KMgAs [P4/nmm] / DFT-r2SCAN / unit cell volume (6 atoms) 160.6 Å³ / volume per atom 26.77 Å³
Cd₃HgS₂Se₂ [Pm] / DFT-PBE / volume of the unit cell 225.4 Å³ / number of formula units Z 1
Al₂PAs [R-3m] / PET-OMat-S (machine-learned potential) / volume of the unit cell (hexagonal axes) 551.3 Å³ / number of formula units Z 6 / volume per atom 22.97 Å³
half-Heusler HfPdSn [F-43m] / vdW-DF-cx / volume of the unit cell 248.3 Å³ / number of atoms in the cell 12
W4Nb3 [I4/mmm] / PET-OMat-S (machine-learned potential) / unit cell volume 237.8 Å³ / number of atoms in the cell 14
Cu3Co [Imm2] / DFT-PBEsol / unit cell volume 88.67 Å³ / number of atoms in the cell 8
CdPbP₂ [P-4m2] / BLYP / cell volume 120.3 Å³ / number of atoms in the cell 4
YFe2Cu5Al5 [Cm] / DFT-PBE / unit-cell volume 373.4 Å³ / number of formula units Z 2 / volume per atom 14.36 Å³
SrPo₃ [I4/mmm] / DFT-r2SCAN / unit cell volume (8 atoms) 318.8 Å³
Pb₂SnZnSe₄ [Pm] / DFT-PBEsol / conventional cell volume 240.0 Å³ / number of formula units Z 1
K3Pd7B2 [R-3m] / DFT-r2SCAN / volume of the conventional unit cell (hexagonal axes, Z = 3) 635.0 Å³
KLaTcO₄ [Cmcm] / DFT-r2SCAN / unit cell volume 392.0 Å³ / number of atoms in the cell 28